At the r²SCAN level, MgCoRuSn intermetallic in F-43m, No. 216 shows a unit cell volume (Z = 4) of 240.6 Å³.

At the HSE level, Ag4SnSb (silver tin antimonide) in P4/mmm, No. 123 shows a conventional cell volume of 122.9 Å³ and a number of atoms in the cell of 6.

At the GGA-PBEsol level, PdTeSe in P213, No. 198 shows a unit cell volume (Z = 4) of 257.1 Å³.

At the HSEsol level, NaCl-type MgTe shows a unit-cell volume of 204.9 Å³ and a number of atoms in the cell of 8.

According to r²SCAN, ZnAl2GeN4 in I-4, No. 82 has a cell volume V of 173.4 Å³, a number of atoms in the cell of 16 and a volume per atom of 10.84 Å³.

According to PET-OMat-S (machine-learned potential), La2MnTiO6 (lanthanum manganese titanium oxide) in Fm-3m, No. 225 has a volume of the unit cell (Z = 4) of 505.9 Å³.

At the LDA level, Li2AgSn intermetallic in F-43m, No. 216 shows a cell volume (16 atoms) of 261.1 Å³.

At the r²SCAN level, Ca5Pd2Sb (calcium palladium antimonide) in I4/mcm, No. 140 shows a volume of the conventional unit cell (32 atoms) of 892.2 Å³ and a volume per atom of 27.88 Å³.

At the r²SCAN level, MgSc2SiO6 in R-3 shows a unit cell volume (hexagonal axes) of 295.1 Å³ and a number of atoms in the cell of 30.

At the GGA-PBE level, Cr2CoGa intermetallic in Fm-3m, No. 225 shows a volume of the unit cell (16 atoms) of 204.4 Å³.

At the r²SCAN level, Li5NbO4 (lithium niobium oxide) in P21/m, No. 11 shows a cell volume of 680.8 Å³ and a number of formula units Z of 8.

At the HSE level, AcBiO4 in Cmc21 shows a cell volume V (Z = 4) of 370.6 Å³ and a volume per atom of 15.44 Å³.